Rh2MgLa2 in Immm, #71; DFT-r2SCAN; unscreened intraband plasma energy: 3.79 eV; minimum unscreened plasma energy over polarizations: 3.61 eV; energy of the lowest-lying plasmon: 9.45 eV; solar-weighted absorptance of an optically thick sample: 46 %; T_vis of a 10 nm film: 27 %; width of the hyperbolic region: 0.00 eV
Pd4ZrHf2Si4 in Immm, #71; DFT-r2SCAN; unscreened intraband plasma energy: 1.83 eV; minimum unscreened plasma energy over polarizations: 1.25 eV; energy of the lowest-lying plasmon: 18.55 eV; solar-weighted absorptance of an optically thick sample: 48 %; T_vis of a 10 nm film: 26 %; width of the hyperbolic region: 0.00 eV
Sc3IrAl3Si2 in P-62m; DFT-r2SCAN; unscreened intraband plasma energy: 2.85 eV; minimum unscreened plasma energy over polarizations: 2.79 eV; energy of the lowest-lying plasmon: 16.74 eV; solar-weighted absorptance of an optically thick sample: 51 %; T_vis of a 10 nm film: 22 %; width of the hyperbolic region: 0.00 eV
CoSi2 in Cmce, #64; DFT-r2SCAN; unscreened intraband plasma energy: 4.32 eV; minimum unscreened plasma energy over polarizations: 2.08 eV; solar-weighted absorptance of an optically thick sample: 49 %; T_vis of a 10 nm film: 41 %; average imaginary part of the interband relative permittivity (800–2500 nm): 24 [experimental value: CoSi2 (Fm-3m): plasma energy = 5.8 eV (optical)]
NbCu2Zn in P4/mmm; DFT-r2SCAN; unscreened intraband plasma energy: 7.31 eV; minimum unscreened plasma energy over polarizations: 5.36 eV; energy of the lowest-lying plasmon: 14.27 eV; −ε′/ε″ (633 nm): 0.48; solar-weighted absorptance of an optically thick sample: 32 %; T_vis of a 10 nm film: 33 %
Pt7Ca2Si12 in P-3, #147; DFT-r2SCAN; unscreened intraband plasma energy: 3.40 eV; minimum unscreened plasma energy over polarizations: 2.60 eV; energy of the lowest-lying plasmon: 19.19 eV; solar-weighted absorptance of an optically thick sample: 46 %; T_vis of a 10 nm film: 22 %; width of the hyperbolic region: 0.00 eV
B2 ZnLu in Pm-3m, #221; DFT-r2SCAN; unscreened intraband plasma energy: 5.18 eV; energy of the lowest-lying plasmon: 13.67 eV; solar-weighted absorptance of an optically thick sample: 45 %; T_vis of a 10 nm film: 26 %; average imaginary part of the interband relative permittivity (800–2500 nm): 12
Sc5MgAg6 in Immm; DFT-r2SCAN; unscreened intraband plasma energy: 4.19 eV; minimum unscreened plasma energy over polarizations: 3.82 eV; energy of the lowest-lying plasmon: 10.84 eV; −ε′/ε″ (633 nm): 0.34; solar-weighted absorptance of an optically thick sample: 39 %; T_vis of a 10 nm film: 47 %
LuPd2Si2 in I4/mmm; DFT-r2SCAN; unscreened intraband plasma energy: 5.62 eV; minimum unscreened plasma energy over polarizations: 4.78 eV; energy of the lowest-lying plasmon: 16.61 eV; −ε′/ε″ (633 nm): 0.45; solar-weighted absorptance of an optically thick sample: 39 %; T_vis of a 10 nm film: 40 %
Pt4Rh2Mo in C2/m, #12; DFT-r2SCAN; unscreened intraband plasma energy: 4.34 eV; minimum unscreened plasma energy over polarizations: 4.06 eV; −ε′/ε″ (633 nm): 0.53; solar-weighted absorptance of an optically thick sample: 25 %; T_vis of a 10 nm film: 9 %; width of the hyperbolic region: 0.00 eV
GaIr2Mg3Y3 in P-62m, #189; DFT-r2SCAN; unscreened intraband plasma energy: 3.42 eV; minimum unscreened plasma energy over polarizations: 2.71 eV; energy of the lowest-lying plasmon: 13.42 eV; −ε′/ε″ (633 nm): 0.20; solar-weighted absorptance of an optically thick sample: 39 %; T_vis of a 10 nm film: 21 %
AlMg3Ba in P21/m, #11; DFT-r2SCAN; unscreened intraband plasma energy: 3.12 eV; minimum unscreened plasma energy over polarizations: 2.02 eV; energy of the lowest-lying plasmon: 9.90 eV; −ε′/ε″ (633 nm): 0.35; solar-weighted absorptance of an optically thick sample: 35 %; T_vis of a 10 nm film: 19 %
ZnRhSc in P-62m, #189; DFT-r2SCAN; unscreened intraband plasma energy: 3.05 eV; minimum unscreened plasma energy over polarizations: 2.94 eV; energy of the lowest-lying plasmon: 12.15 eV; solar-weighted absorptance of an optically thick sample: 41 %; T_vis of a 10 nm film: 28 %; width of the hyperbolic region: 0.00 eV
CaMnIn5 in P4/mmm; DFT-r2SCAN; unscreened intraband plasma energy: 5.45 eV; minimum unscreened plasma energy over polarizations: 5.07 eV; energy of the lowest-lying plasmon: 11.70 eV; −ε′/ε″ (633 nm): 0.49; solar-weighted absorptance of an optically thick sample: 28 %; T_vis of a 10 nm film: 17 %
InAg2Ca5 in I4/mcm, #140; DFT-r2SCAN; unscreened intraband plasma energy: 2.60 eV; minimum unscreened plasma energy over polarizations: 2.54 eV; energy of the lowest-lying plasmon: 10.19 eV; −ε′/ε″ (633 nm): 1.1; solar-weighted absorptance of an optically thick sample: 30 %; T_vis of a 10 nm film: 44 %
NiRu2Ga3 in Cmmm; DFT-r2SCAN; unscreened intraband plasma energy: 4.78 eV; minimum unscreened plasma energy over polarizations: 4.06 eV; energy of the lowest-lying plasmon: 19.82 eV; solar-weighted absorptance of an optically thick sample: 46 %; T_vis of a 10 nm film: 27 %; width of the hyperbolic region: 0.00 eV